r2SCAN gives Mn3AsSe2 (space group R3m) a magnetic moment of 4.01 μB per formula unit. LDA predicts that CuTe2 (space group Pa-3) has a magnetic moment of 0.00 μB per formula unit. B3LYP gives Al26BP27 (space group F-43m) a magnetic moment of 0.00 μB per formula unit. r2SCAN gives CsRb2Bi2Nb3O12 (space group R32) a magnetic moment of 0.00 μB per formula unit.